Computed values

| Crystal | Functional | Remark | NH$_{3}$ dissociated-state energy with the fragments next to each other (r2SCAN meta-GGA) [eV] |
|---|---|---|---|
| Heusler Co$_{2}$TiGe (110) | r²SCAN | on (110), next to Co and Ti | -2.08 |